Computed values

VTaB4 (11-24) surface (P6/mmm)
functional: r²SCAN+rVV10
work function φ: 4.51 eV

Nb2Rh (I4/mcm), (101) surface, 10.0 Å film
functional: GGA-PBEsol
work function φ: 4.35 eV

Fe4AlSi3 (P4/mmm), (100) surface, ending in Fe2Si2 over Fe2AlSi
functional: r²SCAN
work function φ: 4.84 eV

Bi2Pt (100) surface (Pnnm), 11.2 Å slab
functional: HSE
work function φ: 4.37 eV

SnTiSb (010) surface (Fddd)
functional: GGA-PBEsol
work function φ: 4.05 eV

CaNiRuGe2 (I-4m2), (100) surface, 8.0 Å film
functional: vdW-DF3-opt2
work function φ: 4.35 eV

Pt4Na2Sb3 (010) surface (Cmce)
functional: r²SCAN
work function φ: 4.08 eV

Ga2Au2Y (100) surface (P4/nmm), 6.4 Å slab
functional: HSE
work function φ: 4.28 eV

Au2Zr3Hf (110) surface (P4mm), 6.9 Å slab
functional: LDA
work function φ: 3.52 eV

Ga4HgP4Se (0001) surface (R3m), terminated by a half layer of Hg over P
functional: r²SCAN
work function φ: 4.41 eV

Ga2Ce (10-10) surface (P6/mmm), terminated by a half layer of Ce over Ga
functional: r²SCAN
work function φ: 2.65 eV

Cd6Ag8Pd3Ba2 (01-12) surface (R-3m)
functional: r²SCAN
work function φ: 3.69 eV

AuCu4Y (111) surface (F-43m), terminated by 3 Cu over Au
functional: r²SCAN
work function φ: 4.25 eV

MgPd2PtO6 (Cmmm), (110) surface, ending in half a plane of O over O and MgPd
functional: r²SCAN
work function φ: 6.91 eV

Al3Ru5Ti2 (110) surface (P2/m), 5.5 Å slab
functional: HISS
work function φ: 3.67 eV

SrAl2 (Imma), (110) surface, ending in Al over Sr
functional: r²SCAN
work function φ: 2.87 eV

NiZr2P2 (0001) surface (P6_3/mmc), terminated by NiP over Zr
functional: r²SCAN
work function φ: 5.03 eV

ScBa2O4 (001) surface (I4/mmm), 6.6 Å slab
functional: GGA-PBEsol
work function φ: 4.18 eV

WSi (110) surface (P4/nmm)
functional: r²SCAN
work function φ: 4.52 eV

Bi2Tl (11-21) surface (P6/mmm)
functional: r²SCAN+rVV10
work function φ: 3.86 eV

ZnLa3N (0001) surface (R-3c), terminated by La3Zn over N
functional: r²SCAN+rVV10
work function φ: 3.14 eV

PtS-type PtO (210) surface
functional: r²SCAN
work function φ: 5.80 eV

SnPd2Ba (001) surface (Pmmn)
functional: r²SCAN
work function φ: 1.85 eV

WMo (P4/nmm), (001) surface, ending in half a plane of Mo over WMo
functional: r²SCAN
work function φ: 2.94 eV

SnAu2Sc2 (210) surface (P4/mbm)
functional: r²SCAN
work function φ: 4.32 eV

Mn7SrO12 (110) surface (Im-3), terminated by 2 O over Mn4O2
functional: r²SCAN
work function φ: 5.38 eV

ThCr2Si2-type Ni2PrAs2 (103) surface, terminated by Ni over As
functional: r²SCAN
work function φ: 3.91 eV

SnNaS2 (10-14) surface (R-3m), terminated by SnNaS2 over SnNaS2
functional: r²SCAN
work function φ: 4.26 eV

BiPd2Ca2, (100) thin film, ~8 Å thick, indexed on the ordered crystal's axes
functional: LDA
work function φ: 3.14 eV

PdHf2Sb3 (100) surface (P-4m2), terminated by HfPdSb over HfSb2
functional: r²SCAN
work function φ: 4.41 eV

Ca2Sr3Ba4 (010) surface (C2/m), 6.7 Å slab
functional: r²SCAN
work function φ: 2.43 eV

CuHfSi2 (100) surface (P4/nmm), terminated by CuHfSi2 over CuHfSi2
functional: r²SCAN
work function φ: 4.48 eV